Pnma Sr2Sn(001) on P42/mnm MnO2(101) by r²SCAN+rVV10 with HSE06 band edges => valence band offset ΔEv (positive if lower in the substrate) 1.66 eV, conduction band offset ΔEc (positive if lower in the substrate) 0.42 eV